First-principles data

We ran r2SCAN on Y2Cu2Cd [P4/mbm, #127] and found that its net moment is 0.32 μB/formula unit.